Computed values

According to r2SCAN+U, hexagonal Mo3LuLiO8 [P63mc, hexagonal] has a net magnetization of 0.00 μB/atom.
According to DFT-r2SCAN, tetragonal AlNi8 [I4/mmm, tetragonal] has a lightness (L*) of 85, a CIELAB a* (+ red, − green) of -1, a CIELAB b* of 3 and a chroma in the CIE L*a*b* colour space of 3.